Simulation summary

compound	space group	system	functional	highest power factor normalised by the relaxation time at 300 K [×10¹⁰ W/(m K² s)]	highest power factor normalised by the relaxation time at 600 K [×10¹⁰ W/(m K² s)]	highest power factor normalised by the relaxation time at 900 K [×10¹⁰ W/(m K² s)]
copper titanium sulfide (Cu4TiS4)	I-42m, #121	conduction electrons	HSE06+SOC	13	27	41